First-principles data

## LiTaO3 in Pnma
MACE-MPA-0+D3(BJ) (machine-learned potential) results
cell volume V (Z = 4): 200.9 Å³

## Hf3Ru4Zn in P4/mmm
r2SCAN meta-GGA results
cell volume V (8 atoms): 127.8 Å³

## YNbO2(SeO3)2 in Cmce
r2SCAN meta-GGA results
cell volume V (Z = 8): 1303 Å³

## CsPt5SnTe2 in P4/mmm
r2SCAN meta-GGA results
cell volume V (9 atoms): 208.6 Å³

## MnGaSn in P4/nmm
r2SCAN meta-GGA results
cell volume V (6 atoms): 113.5 Å³

## SrPbSnO4 in Cmcm
MACE-MPA-0 (machine-learned potential) results
cell volume V (Z = 4): 433.6 Å³

## RuCoAl2 in P4/mmm
PET-OMat-S (machine-learned potential) results
cell volume V: 50.74 Å³
number of formula units Z: 1
volume per atom: 12.68 Å³

## HfTiPd in P4/nmm
r2SCAN meta-GGA results
cell volume V: 105.7 Å³
number of atoms in the cell: 6

## HfTaNiSi2 in I-4m2
GGA-PBEsol results
cell volume V: 154.7 Å³
number of formula units Z: 2

## TaSi5C5Sn in P3m1
PET-OMat-S (machine-learned potential) results
cell volume V (Z = 1): 154.0 Å³

## YSH in P63/mmc
SCAN+rVV10 results
cell volume V (Z = 2): 90.07 Å³

## KScTi2O6 in I-42m
GGA-PBE results
cell volume V (20 atoms): 225.6 Å³

## AgGeP in R3m
B1WC results
cell volume V (hexagonal axes): 193.8 Å³
number of atoms in the cell: 9
volume per atom: 21.53 Å³

## Sn4SbSe7 in Cm
r2SCAN+rVV10 results
cell volume V: 646.6 Å³
number of formula units Z: 2

## MoAl5 in Amm2
EAM (force field) results
cell volume V (12 atoms): 205.3 Å³

## LaNiO3 in R-3c
r2SCAN meta-GGA results
cell volume V (hexagonal axes): 333.5 Å³
number of atoms in the cell: 30
volume per atom: 11.12 Å³

## Ba2YAuO6 in Fm-3m
r2SCAN meta-GGA results
cell volume V: 590.4 Å³
number of atoms in the cell: 40

## SnZrS3 in Pnma
r2SCAN+D3(BJ) results
cell volume V (Z = 4): 478.7 Å³

## ZrRu2In in Fm-3m
GGA-PBEsol results
cell volume V (Z = 4): 262.9 Å³
volume per atom: 16.43 Å³

## Ti6Ga2C in P4/mmm
r2SCAN-L results
cell volume V (Z = 1): 136.0 Å³

## GeSbSe in C2/m
rev-vdW-DF2 results
cell volume V: 337.1 Å³
number of atoms in the cell: 12

## CaIrO3 in Cmcm
SevenNet-0 (machine-learned potential) results
cell volume V: 233.4 Å³
number of formula units Z: 4
volume per atom: 11.67 Å³

## Mg3BePo4 in P-43m
GGA-PBEsol results
cell volume V: 265.8 Å³
number of atoms in the cell: 8
volume per atom: 33.22 Å³

## BeP2 in P41212
HSE06 hybrid DFT results
cell volume V: 390.8 Å³
number of atoms in the cell: 24

## BaAg2O2 in I41/amd
HSE06 hybrid DFT results
cell volume V (Z = 4): 376.9 Å³

## La2GaCu3O6 in C2/m
vdW-DF-cx results
cell volume V: 374.0 Å³
number of formula units Z: 2

## Co3Cu in I4/mmm
GGA-PBEsol results
cell volume V (8 atoms): 85.19 Å³

## C12H30N4O4 in P-1
r2SCAN+rVV10 results
cell volume V: 379.0 Å³
number of atoms in the cell: 50
volume per atom: 7.580 Å³

## SnSiC2 in P-4m2
PBE+D3 results
cell volume V: 52.13 Å³
number of formula units Z: 1

## MgW4O12 in P1
r2SCAN+U results
cell volume V: 207.1 Å³
number of atoms in the cell: 17

## BaGa2P2O7 in R32
N12 results
remark: doubtful: the cell's symmetry or starting geometry may have kept it from a lower structure
cell volume V (hexagonal axes, 36 atoms): 604.8 Å³

## Ba3CaF4Cl4 in I4mm
GGA-PBE results
cell volume V: 547.8 Å³
number of formula units Z: 2
volume per atom: 22.83 Å³